Formula	Symmetry	System	Functional	Remark	Result	measured
Hg1 Sn1 Te4 Tl2	I-42m	n-type conduction	r²SCAN + SOC	The undoped crystal's own electrons and holes change the coefficient by 10 μV/K or more up to 10¹⁸ per cm³ at 300 K, up to 10¹⁹ at 600 K and up to 10¹⁹ at 900 K, and the second set's often at heavier doping and lower temperature too. Those values hang on the gap, and on giving electrons and holes the same relaxation time. r2SCAN usually makes a gap too narrow. HSE06 gives these bands a gap of 0.38 eV	(PF/τ)_max (300 K, abs(S) ≥ 100 μV/K) 6.2 ×10¹⁰ W/(m K² s); (PF/τ)_max (600 K, abs(S) ≥ 100 μV/K) 20 ×10¹⁰ W/(m K² s)	-
Mn5 Ta4 W1	P4/mmm	-	r2SCAN	-	unscreened Drude plasma energy 4.06 eV; lowest of the three principal unscreened plasma energies 3.33 eV; energy of the lowest plasmon mode 23.23 eV; solar absorptance α_s (opaque) 43 %; light transmittance τ_v of a 10 nm layer 10 %; width of the energy range where the principal components of Re ε differ in sign 0.00 eV	-
As2 Ba1 Cu1 Ni1	I-4m2	-	r2SCAN	-	ρλ figure of merit along the worst transport axis 31.4 ×10⁻¹⁶ Ω m²	-
F6 Ti1 U1	Immm	-	r²SCAN+U	-	electron density-of-states effective mass 3.7 mₑ; effective conduction band density of states (300 K) 1.8e+20 cm⁻³; E(next same-spin CB) − E(lowest CB) 0.00 eV; exchange splitting between the conduction band minima of the two spin channels 0.83 eV; hole effective mass 25 mₑ; m_h* (DOS) 13 mₑ	-
CaAg2Au9	R-3m	-	r2SCAN	-	ρλ figure of merit along the worst transport axis 17.5 ×10⁻¹⁶ Ω m²	-
amorphous 49.3Al₂O₃-32.8MgO-17.9ZrO₂ (mol%)	-	-	r²SCAN+rVV10	a learned potential made the glass	electronic dielectric constant 3.04; static dielectric constant (electronic + ionic) 11.0	-
Ga1 S5 Sb1 Sr2	Cmc2₁	-	HSE06	-	theoretical minimum direct band gap 2.36 eV; theoretical E_g^SOC 2.04 eV; theoretical smallest same-k valence-to-conduction gap with SOC 2.32 eV	-
copper magnesium tin sulfide	I-42m	hole-type charge carriers	r²SCAN + SOC	The undoped crystal's own electrons and holes change the coefficient by 10 μV/K or more up to 10¹⁸ per cm³ at 600 K and up to 10¹⁹ at 900 K, and the second set's often at heavier doping and lower temperature too. Those values, of which some even have their sign reversed, hang on the gap, and on giving electrons and holes the same relaxation time. r2SCAN usually makes a gap too narrow. HSE06 gives these bands a gap of 1.47 eV	maximum power factor divided by relaxation time at 300 K 16 ×10¹⁰ W/(m K² s); maximum power factor divided by relaxation time at 600 K 47 ×10¹⁰ W/(m K² s); maximum power factor divided by relaxation time at 900 K 71 ×10¹⁰ W/(m K² s)	-
Co2 Ni3	I4/mmm	-	r2SCAN	-	mass density 9.22 g/cm³; energy relative to competing phases 8 meV/atom; cohesive energy of the solid 4.69 eV per atom; Fermi-level density of states 0.73 per eV per atom	Co0.4Ni0.6 (alloy, Fm-3m): density 9 g/cm³ (film, electrodeposited)
KBeTiS3	Cmcm	-	r2SCAN	-	total magnetic moment per atom 0.17 μ_B/atom	-
O25 Ta9 V1	I-4	Va_V center	HSE06	further charges may be stable	(5-/-) defect level above the top of the valence band 2.51 eV; (5-/-) defect level below the bottom of the conduction band 1.54 eV	-
Sr3Ca3CoCu2Al3	Cm	-	HSE06	-	theoretical VBM–CBM gap 0.00 eV	-
Mg1 Sn1 Zr1	Pnma	-	r2SCAN	-	ρλ figure of merit along the worst transport axis 45.7 ×10⁻¹⁶ Ω m²	-
La2 Pt1 Zn3	Pmm2	-	r2SCAN	-	La 5d partial density of states at the Fermi level per eV per La atom 1.05; La 4f partial density of states at the Fermi level per eV per La atom 0.12; Pt 5d partial density of states at the Fermi level per eV per Pt atom 0.11; Zn 3d partial density of states at the Fermi level per eV per Zn atom 0.008	-
K3 Na1 O6 Os1	R-3c	-	r2SCAN	-	mean Bader atomic volume of potassium 19.3 Å³; mean Bader atomic volume of sodium 8.7 Å³; mean Bader atomic volume of osmium 8.7 Å³; mean Bader atomic volume of oxygen 16.3 Å³	-
Hf2 N3 Ta4(101)	P4₂/mnm	-	r2SCAN	-	surface energy per unit area 2.43 J m-2	-